Calculated properties

As3 Na2 Pb4 Rb2 Sb1 [Cm], +2% biaxial strain in the (001) plane / HSE06 hybrid DFT / calculated band gap: 0.6 eV
C1 Ge1 Ta2 [P63/mmc] / r2SCAN meta-GGA / permittivity at 633 nm (ε1): -1.7 / permittivity at 633 nm (ε2): 22
Ag2 Cd2 Cl7 Rb1 [I4/mmm] / r2SCAN+rVV10 / electrons per atom (filled shells, Rb 4p): 6.0 / band centre from the valence band top (filled shells, Rb 4p): -10.31 eV / electrons per atom (filled shells, Ag 4d): 9.9 / band centre from the valence band top (filled shells, Ag 4d): -2.32 eV / electrons per atom (filled shells, Cd 4d): 10 / band centre from the valence band top (filled shells, Cd 4d): -8.34 eV
Ir1 La4 S3 [Cmmm] / r2SCAN+rVV10 / volume: 26 Å³/atom
O1 Pd1 Sc3 [Cmcm] / r2SCAN meta-GGA / field gradient Vzz (O): 1.66 ×10²¹ V/m² / field gradient's asymmetry (O): 0.22 / quadrupole coupling size (O): 1.03 MHz / highest NQR line (O): 0.306 MHz
Se5 Si1 Y6 [C2/m] / HSE06 hybrid DFT / calculated band gap: 0.0 eV
Ac1 O6 Os1 Rb2 [Fm-3m] / r2SCAN meta-GGA / magnetisation: 0.069 T / spin polarisation at Fermi level: 88 %
Ir1 Rh1 Y4 [C2/c] / r2SCAN meta-GGA / plasma frequency: 2.14 eV / rms Fermi velocity: 2.18 ×10⁵ m/s / resistivity times mean free path: 26.0 ×10⁻¹⁶ Ω m² / lowest plasma frequency: 1.65 eV / highest plasma frequency: 2.69 eV / resistivity times mean free path along best axis: 18.1 ×10⁻¹⁶ Ω m²
Fr1 Lu1 O2 [P63/mmc] / r2SCAN+D3(BJ)-ATM / lowest optical phonon at the zone centre (negative if imaginary): 33.55 cm⁻¹ / mean electronic relative permittivity: 4.161 / long-wavelength refractive index (mean over directions): 2.040 / birefringence (extraordinary less ordinary index): -0.075
Au2 Cr1 Pd6 [P42/mnm] / r2SCAN meta-GGA / calculated band gap: 0.0 eV
Ga1 Mg1 S4 Y1 [Imma] / r2SCAN meta-GGA / median energy of the optical transitions: 6.386 eV
corundum-type Tl2O3 / HSE06 hybrid DFT / net magnetic moment: 0.0 μB/atom
Nb2ZnC [P63/mmc], -1% biaxial strain in the (10-10) plane / WC / density of states within about 0.2 eV of the Fermi level: 0.382 states/eV per atom / energy relative to the unstrained cell: 2.750 meV/atom / mean in-plane stress, positive in tension: -3.058 GPa
Hg4 In3 Li4 [P2/m] / r2SCAN meta-GGA / resistivity times mean free path along worst axis: 16.5 ×10⁻¹⁶ Ω m²
As1 Be1 P1 Si1 [Cc] / r2SCAN meta-GGA / isochoric specific heat at 298 K: 0.545 J/(g K)
Ag1 Au3 Mg6 [P21/m] / r2SCAN meta-GGA / states at the Fermi level per eV per atom of its element (Ag 4d): 0.024 / states at the Fermi level per eV per atom of its element (Au 5d): 0.041
CuCdAlS3 [Cm] / r2SCAN's bands fitted to HSE06's (with spin-orbit coupling) / band gap of the bands used, in HSE06 with spin-orbit coupling: 1.92 eV
C3 Mo1 W3 [P63mc], start: r²SCAN / G0W0@r2SCAN / lifetime of electrons at 2 eV by G0W0: 10.3 fs / inelastic mean free path of electrons at 2 eV by G0W0: 5.2 nm / lifetime of holes at 2 eV by G0W0: 7.4 fs / inelastic mean free path of holes at 2 eV by G0W0: 1.5 nm / inelastic mean free path of electrons at 5 eV by G0W0: 0.8 nm
Hf3 O12 Sr4 Zr1 [P-1], Va_Zr[0] center, Zr-rich / r2SCAN meta-GGA / change of net moment: 0.0 μB
Cu1 K1 S4 Tb2 [Cmcm] / r2SCAN meta-GGA / rms displacement at 298 K (Cu, a): 0.115 Å / rms displacement at 298 K (Cu, b): 0.114 Å / rms displacement at 298 K (Cu, c): 0.100 Å / rms displacement at 298 K (S, a): 0.084 Å / rms displacement at 298 K (S, b): 0.093 Å / rms displacement at 298 K (S, c): 0.097 Å
Ag2 Cr3 S8 Ta1 [Pmna] / r2SCAN meta-GGA / formation energy: -0.9 eV/atom
As1 F6 Rb1 [R-3] / r2SCAN meta-GGA / formation energy: -2.7 eV/atom
C15H22O2 [C2] / r2SCAN+rVV10 / energy above hull: 124 meV/atom / cohesive energy: 4.62 eV/atom / density: 1.24 g/cm³
Hf2 In1 N1 Zr1 [P4/mmm] / r2SCAN meta-GGA / resistivity times mean free path along worst axis: 38.1 ×10⁻¹⁶ Ω m²